MgO (magnesium monoxide), Al-N pair (Al_Mg–N_O) by r²SCAN => ε(2+/+) − Ev -0.09 eV, ε(+/0) − Ev 1.09 eV
Na2PtH6 (Fm-3m, No. 225) by r²SCAN => slope of Eg versus pressure -72.0 meV/GPa, theoretical volume deformation potential of the band gap aV 1.86 eV, theoretical direct-gap volume deformation potential aV 0.43 eV, bulk modulus −V(∂P/∂V) 25.9 GPa
In2TeS4 (I4/m, No. 87) by r²SCAN => enthalpy of formation -0.50 eV/atom
RbBaUS4 (I4mm, No. 107) by r2SCAN+rVV10 => average volume per atom 30.6 Å^3/atom
SnBrI3 (P21, No. 4) by rVV10 => shortest Br–neighbor distance in the first coordination shell 2.528 Å, longest Br–neighbour distance in the first coordination sphere 2.528 Å
BaCu6Ge2 (P4/mmm, No. 123) by r²SCAN => Drude plasma frequency 4.99 eV, r.m.s. Fermi speed 6.56 ×10⁵ m/s, interconnect figure of merit ρλ 13.7 ×10⁻¹⁶ Ω m², minimum plasma energy ħω_p 3.12 eV, highest plasma frequency ωp in any direction 5.70 eV, resistivity × MFP along the best axis 10.6 ×10⁻¹⁶ Ω m²
Ca3GaN3 (P63/m), electrons by r2SCAN+SOC => maximum PF/τ at 300 K 2.1 ×10¹⁰ W/(m K² s), maximum PF/τ at 600 K 5.8 ×10¹⁰ W/(m K² s), maximum PF/τ at 900 K 10 ×10¹⁰ W/(m K² s)
non-crystalline La2Si2O7, S incorporated on the O site (S_O), mean over sites by HSE (remark: this method failed its lab check; a learned potential made the glass) => effective correlation energy U_eff at q = +1 -1.10 eV, effective correlation energy U_eff at q = 0 4.17 eV
Hg2MgSeTe2 (P3m1, No. 156) by TM => average volume per atom 31.8 Å^3/atom
NiSiSe (Pca21) by r2SCAN shifted to the HSE06 gap => theoretical absorption onset relative to the band gap 0.59 eV, E_onset (direct absorption, α = 10/μm) 1.38 eV, 589 nm absorption coefficient due to k-conserving transitions 45 per μm, theoretical maximum power conversion efficiency of a 0.5 μm thick solar cell from direct absorption 5.5 %
Ta2VO6 (C2/m, No. 12) by r2SCAN+U => theoretical minimum direct band gap 1.68 eV, theoretical Eg^SOC 1.65 eV
TbTaO4 (terbium orthotantalate) (C2/c, No. 15), N incorporated on the O sublattice (N_O), site 8f at 0.24 0.47 0.21 by r2SCAN with HSE06 band edges => ZPL (e⁻ capture at q = 0) 3.81 eV, Franck-Condon shift dFC for capture of an electron by a center of charge 0 1.19 eV, ⟨ħω⟩ (e⁻ capture, initial q = 0) 52 meV, lower bound on the Huang–Rhys factor S for electron capture in charge state 0 22.9, emission peak energy for radiative electron capture in charge state 0 2.62 eV
K2ThSeS2 (C2/m, No. 12), Nb incorporated on the Th sublattice (Nb_Th) by r2SCAN+rVV10 with HSE06 band edges => emission FWHM at 300 K for hole capture in charge state 0 0.37 eV
Hf10Ge7 (P-31m, No. 162) by r²SCAN => Drude plasma frequency 2.65 eV, r.m.s. Fermi speed 3.43 ×10⁵ m/s, interconnect figure of merit ρλ 25.9 ×10⁻¹⁶ Ω m², minimum plasma energy ħω_p 1.95 eV, highest plasma frequency ωp in any direction 3.66 eV, resistivity × MFP along the best axis 14.7 ×10⁻¹⁶ Ω m²
ZrCoBC (P4/nmm, No. 129) by r²SCAN => bulk modulus −V(∂P/∂V) 242 GPa
BaSrAg (I4mm, No. 107) by r²SCAN => Drude plasma frequency 3.35 eV, r.m.s. Fermi speed 4.70 ×10⁵ m/s, interconnect figure of merit ρλ 21.6 ×10⁻¹⁶ Ω m², minimum plasma energy ħω_p 3.01 eV, highest plasma frequency ωp in any direction 3.50 eV, resistivity × MFP along the best axis 19.0 ×10⁻¹⁶ Ω m²